crystal, space group, functional, remark, result
AlB2Mn2 MAB phase, -, PBEsol, -, cell volume (10 atoms) 88.70 Å³
AgAl3InRu2, "Amm2, orthorhombic", PET-OMAD-S (machine-learned potential), -, volume of the unit cell (28 atoms) 427.3 Å³
MgS3TeZn3, "Cmc21, orthorhombic", r2SCAN+rVV10, -, unit cell volume 711.4 Å³; number of atoms in the cell 32; volume per atom 22.23 Å³
BrCl6I, "P1, triclinic", rev-vdW-DF2, -, unit cell volume 237.0 Å³; number of atoms in the cell 8
BeGeN2, "P-4m2, tetragonal", r2SCAN, -, volume of the unit cell (Z = 1) 36.80 Å³
Cs2CuLiTe2, "P-4m2, tetragonal", HSE06+D3, -, volume of the unit cell 181.8 Å³; number of formula units Z 1
Ag3Pt2Ti3, "R-3m, rhombohedral", r2SCAN, -, "unit-cell volume (hexagonal axes, Z = 3) 390.2 Å³; volume per atom 16.26 Å³"
AgPt4Zn3, "I4/mmm, tetragonal", PBEsol, -, unit cell volume (16 atoms) 231.1 Å³; volume per atom 14.45 Å³
Ti5Co2, C2/c, r2SCAN, -, conventional cell volume (Z = 4) 427.0 Å³
SiTiV, "F-43m, cubic", r2SCAN, doubtful, cell volume V (12 atoms) 218.1 Å³
Hf2Ti2Al3, Cmmm, MACE-MPA-0 (machine-learned potential), -, cell volume (Z = 2) 248.8 Å³; volume per atom 17.77 Å³
OSe5Zn6, "P31m, trigonal", PBEsol, -, cell volume (12 atoms) 242.0 Å³; volume per atom 20.17 Å³
half-Heusler FeNbSb, -, MACE-MPA-0+D3(BJ) (machine-learned potential), -, cell volume 200.7 Å³; number of formula units Z 4
Hf2Ir2MoWZr2, "P-4m2, tetragonal", HSE06, -, conventional cell volume (8 atoms) 141.0 Å³
NiPdSi, "P-62m, hexagonal", r2SCAN, -, unit cell volume 111.9 Å³; number of formula units Z 3
CuInS2, Pnma, HSE06, -, conventional cell volume (16 atoms) 313.2 Å³
FeSb2, "Pa-3, cubic", rVV10, -, unit cell volume 269.3 Å³; number of formula units Z 4
F4TiZr, "Pm, monoclinic", HSE06+D3, -, unit cell volume 76.58 Å³; number of formula units Z 1
MoNbO4, "I41md, tetragonal", r2SCANh, -, cell volume 282.7 Å³; number of atoms in the cell 24; volume per atom 11.78 Å³
Mg5O6V, "P-3m1, trigonal", r2SCAN+U, -, volume of the conventional unit cell (12 atoms) 112.9 Å³
Bi2ClIO2, "Pmn21, orthorhombic", PBE+D3(BJ), -, unit cell volume 271.2 Å³; number of atoms in the cell 12
AsGa6P5, "R3, rhombohedral", PBEsol, -, unit cell volume (hexagonal axes) 736.7 Å³; number of formula units Z 3
GeNiPr, "Pnma, orthorhombic", r2SCAN, -, cell volume V (12 atoms) 232.8 Å³
HfSiO4, P63mc, MACE-MPA-0+D3(BJ) (machine-learned potential), -, volume of the conventional unit cell 279.4 Å³; number of formula units Z 2